Calculated properties

Calculations on orthorhombic Ta2TiBi (Cmcm) with SOGGA11 yield a density of states within about 0.2 eV of the Fermi level of 0.833 states/eV per atom.

With DFT-LDA, we obtain for cubic indium monotelluride (InTe) (Fm-3m) ((111) biaxial strain, ε = -1.2%) a density of states within about 0.2 eV of the Fermi level of 0.425 states/eV per atom, a mean Fermi velocity of 10.84 10⁵ m/s, an energy relative to the unstrained cell of 1.995 meV/atom and a mean in-plane stress, positive in tension of -0.848 GPa.

With LAK, we obtain for hexagonal K2Au (P6/mmm) a density of states within about 0.2 eV of the Fermi level of 0.375 states/eV per atom and a mean Fermi velocity of 6.382 10⁵ m/s.

With r2SCAN+SOC, we obtain for the (10-10) surface of MgAu2Ga (P63/mmc) (11.4 Å film) a density of states within about 0.2 eV of the Fermi level of 0.323 states/eV per atom.

With DFT (r2SCAN), we obtain for tetragonal Ag2Al3 (I4/mmm) (remark: doubtful) a density of states within about 0.2 eV of the Fermi level of 0.305 states/eV per atom.

With HSEsol, we obtain for orthorhombic Y2NiZnSi2 (Pmm2) a density of states within about 0.2 eV of the Fermi level of 0.407 states/eV per atom.

With DFT (PBEsol), we obtain for tetragonal NiCoGa2 (P4/mmm) a density of states within about 0.2 eV of the Fermi level of 0.512 states/eV per atom and a mean Fermi velocity of 4.074 10⁵ m/s.

Calculations on the (110) surface of V4Fe5Ga (P4/mmm) (4.0 Å film) with DFT (r2SCAN) (remark: doubtful) yield a density of states within about 0.2 eV of the Fermi level of 0.659 states/eV per atom, a spin polarisation near the Fermi level of -12.69 % and a largest spin moment on one atom of 2.282 μB.

Calculations on Tl2Sc2As2O (I4/mmm) with SCAN+rVV10 yield a density of states within about 0.2 eV of the Fermi level of 0.119 states/eV per atom.

Calculations on trigonal NbCo2NiSi5 (P3m1) (+1.5% uniaxial deformation along [1-100]) with DFT (PBEsol) yield a density of states within about 0.2 eV of the Fermi level of 0.235 states/eV per atom, an energy relative to the unstrained cell of 1.862 meV/atom and a uniaxial stress, positive in tension of 3.178 GPa.

With DFT (r2SCAN), we obtain for a (001)-oriented orthorhombic ordered Ta0.25Nb0.75O2 surface (Immm) (10.5 Å thick film) a density of states within about 0.2 eV of the Fermi level of 0.428 states/eV per atom.

With DFT-LDA, we obtain for rhombohedral Ge3Pb3C2 (R3m) a density of states within about 0.2 eV of the Fermi level of 0.219 states/eV per atom.